Computed values

CaZnSbF [P4/nmm] (at 300 K) was studied in r2SCAN, where its cubic force at classical thermal amplitudes (% of harmonic) equals 24, its percentage contribution of four-phonon processes to the scattering of heat-carrying phonons equals 15 and its tunnelling contribution as a percentage of thermal conductivity equals 10. LaNbO4 [I41/amd] was studied in r2SCAN, where its K/μ equals 3.27, its longitudinal wave velocity equals 5.73 km/s, its S-wave velocity VS equals 2.67 km/s, its average sound speed v_avg equals 3.00 km/s, its Debye temperature equals 351 K and its minimum lattice thermal conductivity equals 0.95 W m⁻¹ K⁻¹. RuOCl4 [I4] was studied in HSE06, where its theoretical band gap Eg equals 2.05 eV. Within r²SCAN+SOC, SrAuSb [P-6m2] (+0.8% uniaxial strain along [11-20]) is found to have a theoretical band gap Eg of 0.00 eV. Within r2SCAN, Er2Zn(SO4)2(TeO3)2 [P-1] is found to have an avg. Bader vol. (Er) of 12.4 Å3, an avg. Bader vol. (Zn) of 8.4 Å3, an avg. Bader vol. (Te) of 18.8 Å3, an avg. Bader vol. (S) of 3.5 Å3 and an avg. Bader vol. (O) of 14.5 Å3. Ba2Ag7Zn [P-4m2] was studied in r2SCAN, where its unscreened Drude plasma energy equals 3.94 eV, its minimum unscreened ħω_p over polarizations equals 2.91 eV, its lowest plasmon energy equals 7.38 eV, its localized surface plasmon resonance quality factor −ε1/ε2 at 633 nm equals 0.73, its solar absorptance of an opaque sample equals 31 % and its daylight transmittance of a 10 nm film equals 33 %. Within r2SCAN, Pb2VO2F5 [P-1] is found to have an effective mass of holes in a direction inclined at 16° to [1−1−1] of 2.0 m_e, an effective mass of holes in a direction inclined at 13° to [110] of 2.4 m_e and an effective mass of holes in a direction inclined at 13° to [101] of 8.7 m_e. MgZn2P2 [P-3m1] was studied in HSE06, where its optical permittivity ε_opt equals 10.1, its refractive index equals 3.18, its birefringence magnitude equals 0.003, its reflectivity below the band gap equals 0.272 and its electronic polarizability αe equals 15.5 Å³ per formula unit.